Sc₂RuAu (Fm-3m), lattice parameters set to Sc₂RuPd values / LAK / density of states within about 0.2 eV of the Fermi energy: 0.547 states/eV per atom / mean Fermi speed: 5.955 10⁵ m/s
TiVGe₄ (F222), under biaxial strain of +2.4% in the (001) plane / optB88-vdW / density of states within about 0.2 eV of the Fermi energy: 0.487 states/eV per atom
Sb₃Se₄ (R-3m), -3.6% uniaxial deformation along [11-20] / HSE06+D3(BJ) / density of states within about 0.2 eV of the Fermi energy: 0.198 states/eV per atom
Y2GeAs, (010) film, about 11 Å thick (on the ordered crystal's own axes) / r²SCAN / density of states within about 0.2 eV of the Fermi energy: 0.387 states/eV per atom
AlWTiHf₂N₅ (Imm2), +2% uniaxial deformation along [010] / r²SCAN / density of states within about 0.2 eV of the Fermi energy: 0.360 states/eV per atom / E_strain: 6.263 meV per atom / axial stress under uniaxial loading (tensile positive): 9.666 GPa
TiSi2-type titanium digermanide, under biaxial strain of +1% in the (010) plane, other dimensions fixed / GGA-PBEsol / density of states within about 0.2 eV of the Fermi energy: 0.371 states/eV per atom / E_strain: 3.529 meV per atom / ⟨σ_∥⟩ (tension positive): 3.556 GPa
CoPt₅Si₃ (I-4m2) / r²SCAN / density of states within about 0.2 eV of the Fermi energy: 0.197 states/eV per atom / shear modulus (VRH average): 86.74 GPa / aggregate Young's modulus Y (VRH): 231.0 GPa / single-crystal elastic constant C11: 341.0 GPa / single-crystal elastic constant C12: 208.1 GPa / single-crystal elastic constant C13: 141.2 GPa
Ni3In2Ge (P6/mmm), -2.4% biaxial strain in the (11-20) plane / LDA / density of states within about 0.2 eV of the Fermi energy: 0.550 states/eV per atom